First-principles data

zinc-blende GaP (F-43m) | PBE | cell volume V (Z = 4) 166.7 Å³
Lu3NCl6 (C2/m, monoclinic) | r2SCAN+rVV10 | cell volume V 940.8 Å³ | number of atoms in the cell 40
TaZrC2 (R-3m) | PBEsol | cell volume V (hexagonal axes) 282.2 Å³ | number of formula units Z 6
zincblende scandium nitride | TM | cell volume V (Z = 4) 116.4 Å³ | volume per atom 14.56 Å³
Zn3CdTe2Se2 (Fmm2, orthorhombic) | Stillinger-Weber (force field) | cell volume V 858.4 Å³ | number of formula units Z 4
VW (Cmmm, orthorhombic) | r²SCAN | cell volume V (4 atoms) 58.63 Å³ | volume per atom 14.66 Å³
Sn(CH3)2(SCN)2 (Pmmn) | r2SCAN+rVV10 | cell volume V (Z = 2) 404.1 Å³ | volume per atom 13.47 Å³
Sc3MgCo2 (P4/mmm) | r²SCAN | cell volume V (Z = 1) 110.2 Å³
Y3Pt5Bi5 (R3m, rhombohedral) | r2SCAN+rVV10 | cell volume V (hexagonal axes) 939.5 Å³ | number of formula units Z 3
KI (Fm-3m) | PBE+D3(BJ) | cell volume V 343.5 Å³ | number of atoms in the cell 8
Au3VO4 (P-3m1) | r²SCAN | cell volume V (16 atoms) 289.0 Å³
magnesium molybdate (P4/nbm, tetragonal) | PET-OMat-S (machine-learned potential) | cell volume V (Z = 2) 132.8 Å³
tetraarsenic tetrasulfide (C2/c, monoclinic) | r2SCAN+D4 | cell volume V (32 atoms) 813.1 Å³
ZrPtZn (P-62m, hexagonal) | PET-OMAD-S (machine-learned potential) | cell volume V (9 atoms) 152.7 Å³ | volume per atom 16.96 Å³
spinel Y2CdSe4 | r2SCAN+rVV10 | cell volume V 1594 Å³ | number of formula units Z 8 | volume per atom 28.46 Å³
Ga2PAs (Pmn21, orthorhombic) | PBE | cell volume V 177.8 Å³ | number of formula units Z 2 | volume per atom 22.23 Å³
CsAg (Pm-3m, cubic) | r2SCAN+rVV10 | cell volume V 82.00 Å³ | number of atoms in the cell 2 | volume per atom 41.00 Å³
Ca4H3F5 (Pm, monoclinic) | SevenNet-l3i5+D3(BJ) (machine-learned potential) | cell volume V (Z = 1) 143.7 Å³
InGa2P2Sb (Cm) | PBEsol | cell volume V (Z = 4) 590.1 Å³
Sn3S3Se2Te (Cm, monoclinic) | HSE06+D3 | cell volume V 469.3 Å³ | number of atoms in the cell 18 | volume per atom 26.07 Å³
Cs5KP2 (P-6m2) | SevenNet-0 (machine-learned potential) | cell volume V 359.9 Å³ | number of formula units Z 1
Ca3Pd2H7 (I4/mmm, tetragonal) | PBEsol | cell volume V 270.2 Å³ | number of atoms in the cell 24
InGa4ScN6 (Pmm2, orthorhombic) | GFN1-xTB (tight binding) | cell volume V 151.6 Å³ | number of formula units Z 1
YCoC2 (Cmcm, orthorhombic) | r²SCAN | cell volume V (16 atoms) 183.5 Å³ | volume per atom 11.47 Å³